DFT results

compound	symmetry	case	method	remark	result
glassy Ga2O3	-	copper interstitial (Cu_i), mean over sites	HSE06	this method failed its lab check; a learned potential made the glass; only 1 of 6 sites gave a value	transition level above valence band (+1/0) 4.70 eV; transition level below conduction band (+1/0) -1.02 eV; transition level above valence band (0/-1) 2.84 eV; transition level below conduction band (0/-1) 0.83 eV
krieselite (Al2GeO4F2)	-	antimony incorporated on the germanium sublattice (SbGe)	r²SCAN with HSE06 band edges	-	transition level above valence band (+1/0) 4.19 eV; transition level below conduction band (+1/0) 2.27 eV; transition level above valence band (0/-1) 4.56 eV; transition level below conduction band (0/-1) 1.90 eV
WZ InP	-	indium-on-phosphorus antisite defect (InP)	r²SCAN+rVV10 with HSE06 band edges	-	transition level above valence band (+2/+1) 0.14 eV; transition level below conduction band (+2/+1) 1.34 eV; transition level above valence band (+1/0) 0.55 eV; transition level below conduction band (+1/0) 0.93 eV; transition level above valence band (0/-1) 0.88 eV; transition level below conduction band (0/-1) 0.60 eV
elpasolite Cs2NaErCl6	-	zirconium incorporated on the erbium sublattice (ZrEr)	DD-RSH-CAM	further charges may be stable; 4f levels left out	transition level above valence band (+1/0) 5.27 eV; transition level below conduction band (+1/0) 3.61 eV; transition level above valence band (0/-1) 6.97 eV; transition level below conduction band (0/-1) 1.91 eV; transition level above valence band (-1/-2) 8.79 eV; transition level below conduction band (-1/-2) 0.09 eV
BiIn2Se4	P4/nnc	interstitial H	HSE06	-	transition level above valence band (+1/0) 1.44 eV; transition level below conduction band (+1/0) 0.85 eV; transition level above valence band (0/-1) 1.70 eV; transition level below conduction band (0/-1) 0.59 eV
MgS2O7	P-1, triclinic	oxygen-site vacancy (VO), site 2i at 0.22 0.52 0.86	HSE06	From another starting structure this defect rearranged the whole cell, so a lower form exists, its energies are upper limits, and its levels may be wrong	transition level above valence band (+2/+1) 0.83 eV; transition level below conduction band (+2/+1) 7.03 eV; transition level above valence band (+1/0) 1.42 eV; transition level below conduction band (+1/0) 6.44 eV; transition level above valence band (0/-1) 5.23 eV; transition level below conduction band (0/-1) 2.63 eV
HfP2S6	Fdd2, orthorhombic	chlorine incorporated on the sulfur sublattice (ClS), site 16b at 0.01 0.27 0.33	DD-RSH-CAM	-	transition level above valence band (+1/-1) 1.95 eV; transition level below conduction band (+1/-1) 2.06 eV
Ag3Sn2Ge3P6	I-43m, cubic	silver-site vacancy (VAg)	HSE06	-	transition level above valence band (0/-1) 0.02 eV; transition level below conduction band (0/-1) 0.48 eV
Ag2InGaSe4	I-4	N on Se's site	HSE06	-	transition level above valence band (0/-1) 0.19 eV; transition level below conduction band (0/-1) 1.00 eV
Ca2MgAs2	Cmc21	Nd on Ca's site, site 4a at 0 0.2 0.34	r²SCAN+rVV10 with HSE06 band edges	4f levels left out	transition level above valence band (+1/0) 1.86 eV; transition level below conduction band (+1/0) 0.04 eV
ordered ZnTe0.75Se0.25	P-43m, cubic	fluorine incorporated on the selenium sublattice (FSe)	DD-RSH-CAM	-	transition level above valence band (+1/-1) 1.67 eV; transition level below conduction band (+1/-1) 0.86 eV
MgMoN2	P6_3/mmc, hexagonal	magnesium-on-molybdenum antisite defect (MgMo)	HSE06	-	transition level above valence band (-1/-2) 0.36 eV; transition level below conduction band (-1/-2) 0.88 eV
Y4Ga2O9	P21/c	Y vacancy, site 4e at 0.41 0.63 0.06	HSE06	further charges may be stable	transition level above valence band (-1/-3) 1.59 eV; transition level below conduction band (-1/-3) 3.75 eV
LiBeN	P2_1/c, monoclinic	nitrogen-site vacancy (VN)	DD-RSH-CAM	-	transition level above valence band (+3/+2) 0.76 eV; transition level below conduction band (+3/+2) 4.20 eV; transition level above valence band (+2/+1) 1.44 eV; transition level below conduction band (+2/+1) 3.52 eV; transition level above valence band (+1/0) 3.84 eV; transition level below conduction band (+1/0) 1.12 eV
Sr3In2P4	Pnnm, orthorhombic	tin incorporated on the indium sublattice (SnIn)	DD-RSH-CAM	further charges may be stable	transition level above valence band (+1/0) 1.42 eV; transition level below conduction band (+1/0) 0.01 eV
K2LiGaF6	Fm-3m	Ni on Li's site	r²SCAN with HSE06 band edges	further charges may be stable	transition level above valence band (0/-1) 8.97 eV
Y2MoO3(SeO3)3	P-1, triclinic	niobium incorporated on the molybdenum sublattice (NbMo)	r²SCAN with HSE06 band edges	further charges may be stable	transition level above valence band (+1/-1) 1.21 eV; transition level below conduction band (+1/-1) 2.98 eV
C2H5NaO6P2Zn	P21/c	F on O's site, site 4e at 0.38 0.54 0.08	DD-RSH-CAM	-	transition level above valence band (+1/-1) 5.64 eV; transition level below conduction band (+1/-1) 3.52 eV
SrY2Si3O10	P-1, triclinic	magnesium incorporated on the yttrium sublattice (MgY), site 2i at 0.34 0.24 0.69	r²SCAN with HSE06 band edges	further charges may be stable	transition level above valence band (0/-1) 1.87 eV; transition level below conduction band (0/-1) 4.94 eV
orthorhombic ZnGeN2	Pna21	Zn vacancy	HSE06	-	transition level above valence band (-1/-2) 1.39 eV; transition level below conduction band (-1/-2) 1.86 eV
monoclinic HfO2	-	silicon incorporated on the hafnium sublattice (SiHf)	DD-RSH-CAM	-	transition level above valence band (+3/+2) 1.14 eV; transition level below conduction band (+3/+2) 5.73 eV; transition level above valence band (+2/0) 1.98 eV; transition level below conduction band (+2/0) 4.89 eV
Li2Ti6O13	C2/m, monoclinic	titanium-site vacancy (VTi), site 4i at 0.23 0 0.77	r²SCAN with HSE06 band edges	further charges may be stable	transition level above valence band (-1/-4) 2.20 eV; transition level below conduction band (-1/-4) 2.43 eV
cubic double perovskite Ba2ScTaO6	-	barium-site vacancy (VBa)	r²SCAN with HSE06 band edges	further charges may be stable	transition level above valence band (+2/-1) 0.20 eV; transition level below conduction band (+2/-1) 4.46 eV; transition level above valence band (-1/-2) 0.57 eV; transition level below conduction band (-1/-2) 4.09 eV
O3-NaRhO2	R-3m, rhombohedral	hydrogen interstitial (H_i)	DD-RSH-CAM	-	transition level above valence band (+1/0) 2.51 eV; transition level below conduction band (+1/0) 1.84 eV; transition level above valence band (0/-1) 3.49 eV; transition level below conduction band (0/-1) 0.86 eV
cubic Y2O3	Ia-3, cubic	yttrium-site vacancy paired with the hydrogen interstitial (V_Y–H_i)	r2SCAN	the host may rearrange around v_Y–H_i(+2); the host may rearrange around v_Y–H_i(+1)	transition level above valence band (+2/+1) 0.01 eV
Cu2ZnSiTeS3	Cm, monoclinic	silicon-site vacancy (VSi)	HSE06	-	transition level above valence band (-1/-2) 1.16 eV; transition level below conduction band (-1/-2) 0.69 eV; transition level above valence band (-2/-3) 1.22 eV; transition level below conduction band (-2/-3) 0.63 eV; transition level above valence band (-3/-4) 1.72 eV; transition level below conduction band (-3/-4) 0.13 eV
Li6NBr3	Ibca	Br on N's site, site 8a at 0 0 0	HSE06	further charges may be stable	transition level above valence band (+2/+1) 2.68 eV; transition level below conduction band (+2/+1) 0.80 eV; transition level above valence band (+1/0) 3.13 eV; transition level below conduction band (+1/0) 0.35 eV
CaBi2O4	C2/m, monoclinic	hydrogen interstitial (H_i)	r²SCAN with HSE06 band edges	further charges may be stable	transition level above valence band (+1/0) 2.70 eV; transition level below conduction band (+1/0) 0.21 eV
Na2S2O3	P2_1/c, monoclinic	sulfur-site vacancy (VS), site 4e at 0.29 0.1 0.48	r²SCAN with HSE06 band edges	-	transition level above valence band (+1/0) 0.92 eV; transition level below conduction band (+1/0) 4.77 eV; transition level above valence band (0/-1) 4.32 eV; transition level below conduction band (0/-1) 1.37 eV; transition level above valence band (-1/-2) 4.39 eV; transition level below conduction band (-1/-2) 1.29 eV
Mg2ZnO3	Cmc21	O vacancy, site 4a at 0 0.33 0.89	HSE06	further charges may be stable	transition level above valence band (+2/+1) 2.04 eV; transition level below conduction band (+2/+1) 2.25 eV; transition level above valence band (+1/0) 2.29 eV; transition level below conduction band (+1/0) 2.01 eV
InAl3As4	P-43m	interstitial H	r²SCAN with HSE06 band edges	-	transition level above valence band (+1/-1) 0.97 eV; transition level below conduction band (+1/-1) 1.21 eV
InGeTe3	P-31m, trigonal	hydrogen interstitial (H_i)	r²SCAN+rVV10 with HSE06 band edges	-	transition level above valence band (+1/-1) 0.89 eV; transition level below conduction band (+1/-1) 0.16 eV